DFT results

A neutral copper-on-gold antisite defect in AgCu4AuSn2 (space group Amm2) (32-atom cell) was studied in DFT-PBEsol, where its density of states within about 0.4 eV of the Fermi level equals 0.267 states/eV per atom.
Ba4LaSn3O12 (space group Im-3m) was studied in vdW-DF, where its density of states within about 0.4 eV of the Fermi level equals 0.613 states/eV per atom.
RuBC (space group Pmm2) (1 + 1 superlattice) was studied in DFT-PBEsol, where its density of states within about 0.4 eV of the Fermi level equals 0.671 states/eV per atom.
Within r2SCAN+SOC, antimony on the bismuth site in Zr2BiAs (space group P6_3/mmc) (1 in 8) is found to have a density of states within about 0.4 eV of the Fermi level of 0.332 states/eV per atom.
Within DFT-HSE06, a neutral gold-on-zirconium antisite defect in Zr3PtNiAuZn3 (space group P3) (27-atom cell) is found to have a density of states within about 0.4 eV of the Fermi level of 0.475 states/eV per atom.
Within DFT-r2SCAN, Ta2RhCu5 (space group Amm2) is found to have a density of states within about 0.4 eV of the Fermi level of 0.685 states/eV per atom.
Within MGGAC, RuGa (space group P4/mmm) (under -1.5% of biaxial strain in the (001) plane) is found to have a density of states within about 0.4 eV of the Fermi level of 0.768 states/eV per atom.
Within DFT-HSE06, Fe3GaSi2 (space group P6/mmm) is found to have a density of states within about 0.4 eV of the Fermi level of 0.247 states/eV per atom, a spin polarisation near the Fermi level of -27.52 % and a largest spin moment on one atom of 2.430 μB.
rock-salt TaC (space group Fm-3m) was studied in rev-vdW-DF2, where its density of states within about 0.4 eV of the Fermi level equals 0.309 states/eV per atom, its shear modulus (Hill average) equals 230.6 GPa, its Young's modulus (Hill average) equals 562.8 GPa, its elastic constant C11 equals 754.1 GPa, its elastic constant C12 equals 126.0 GPa and its elastic constant C44 equals 187.2 GPa. In experiments on TaC (Fm-3m), the shear modulus is 221 GPa, the Young's modulus is 560 GPa, the C11 is 595 GPa (B1, single crystal, ultrasonics), the C12 is 150 GPa (B1, single crystal, neutron data) and the C44 is 153 GPa (B1, single crystal, ultrasonics).
Within DFT-r2SCAN, GePb11 (space group P31m) is found to have a density of states within about 0.4 eV of the Fermi level of 0.348 states/eV per atom.
ZrTaCoNi3 (space group R3m) was studied in vdW-DF3-opt2, where its density of states within about 0.4 eV of the Fermi level equals 1.160 states/eV per atom.
Within r2SCAN+SOC, a neutral niobium vacancy defect (site 1 of 3) in Nb5W2 (space group I4/mmm) (35-atom cell) is found to have a density of states within about 0.4 eV of the Fermi level of 0.947 states/eV per atom.
A neutral lanthanum vacancy defect (next to 4 Bi and 8 La) in La6AlBi (space group P4/mmm) (32-atom cell) was studied in MS-B86bl, where its density of states within about 0.4 eV of the Fermi level equals 1.218 states/eV per atom.
Hf5Al4 (space group P6_3/mcm) was studied in MVS, where its density of states within about 0.4 eV of the Fermi level equals 0.643 states/eV per atom.
Within DFT-PBEsol, oxygen on the fluorine site (5-fold site) in Fr2CuF5 (space group P4/mmm) (5% O) (remark: doubtful: the cells may differ in a second way, such as a distortion that only some of them made, so their differences needn't come from the stated change) is found to have a density of states within about 0.4 eV of the Fermi level of 0.281 states/eV per atom, a spin polarisation near the Fermi level of 66.50 %, a net spin moment of the cell of 2.995 μB and a largest spin moment on one atom of 1.043 μB.
CuSn2Sb3 (space group Cm) (-0.5% biaxial strain in the (001) plane) was studied in DFT-PBEsol, where its density of states within about 0.4 eV of the Fermi level equals 0.235 states/eV per atom, its energy relative to the unstrained cell equals 0.520 meV/atom and its mean in-plane stress, positive in tension equals -0.480 GPa.